Calculated properties

InGa3S6 (P1); r²SCAN (remark: doubtful: the cell and its end members may not have kept one structure); E_mix (ref. Ga₂S₃ and In₂S₃, both Cc): 4.974 meV per atom